Computed values

PET-OMAD-S (machine-learned potential) gives Mo6SnSi in P4/mmm a unit cell volume of 123.5 Å³ and a number of formula units Z of 1.
PBE predicts that Cu3TaTe4 (copper tantalum telluride) in P-43m has a unit cell volume (Z = 1) of 216.2 Å³ and a volume per atom of 27.03 Å³.
HSE06 predicts that YScO3 (yttrium scandate) in Pnma has a unit cell volume (Z = 4) of 243.9 Å³.
optB86b-vdW predicts that Li5NCl2 in R-3m has a unit cell volume (hexagonal axes, Z = 3) of 324.5 Å³.
PBEsol gives LiZr3In4 in P4/mmm a unit cell volume (Z = 1) of 162.5 Å³.
PBEsol gives LiTaO3 (lithium tantalate) in P4mm a unit cell volume (Z = 1) of 61.63 Å³.
r2SCAN gives Sr4Ni3O9 in P-6 a unit cell volume of 208.6 Å³ and a number of formula units Z of 1.
r2SCAN gives MgAlAsO in Pca21 a unit cell volume (Z = 4) of 266.0 Å³.
WC predicts that hexagonal lanthana has a unit cell volume of 79.85 Å³ and a number of atoms in the cell of 5.
PBEsol predicts that Pb2Sn2HgS5 in Cm has a unit cell volume (Z = 2) of 490.7 Å³ and a volume per atom of 24.53 Å³.
Stillinger-Weber (force field) predicts that CdHgZn2Se4 in P3m1 has a unit cell volume of 201.4 Å³, a number of formula units Z of 1 and a volume per atom of 25.18 Å³.
r2SCAN predicts that Y2Pt3 in C2/m has a unit cell volume of 408.0 Å³, a number of atoms in the cell of 20 and a volume per atom of 20.40 Å³.
LDA predicts that MgScIrPt in P4mm has a unit cell volume (Z = 1) of 61.45 Å³.
HSEsol predicts that PdCd in Pm-3m has a unit cell volume (Z = 1) of 33.02 Å³.
r2SCAN predicts that AlB2P3O12 in C2 has a unit cell volume (Z = 2) of 423.0 Å³.
PBE gives hcp yttrium in P63/mmc a unit cell volume of 65.83 Å³ and a number of atoms in the cell of 2.